Calculated properties

[DFT (r2SCAN)] Pd5Si2 in C2/c: total magnetic moment = 0.00 μB per formula unit
[DFT (PBEsol)] Ge7Ir3 in Im-3m: total magnetic moment = 0.00 μB per formula unit
[DFT (PBEsol)] HfVO4 in P21/c: total magnetic moment = 1.00 μB per formula unit
[hybrid DFT (HSE06)] O5Sr2W in C2/m: total magnetic moment = 0.00 μB per formula unit
[DFT (r2SCAN)] AlPt5Sc2 in Pbam: total magnetic moment = 0.00 μB per formula unit
[DFT (r2SCAN)] gamma-HMnO2 in P2_1/c: total magnetic moment = 0.00 μB per formula unit
[DFT (PBEsol)] ClCsI2Ti in P4/mmm (remark: another spin order may be lower): total magnetic moment = 2.0 μB per formula unit
[hybrid DFT (HSE06)] CrEuO3 in Pnma (remark: not the ground state): total magnetic moment = 9.0 μB per formula unit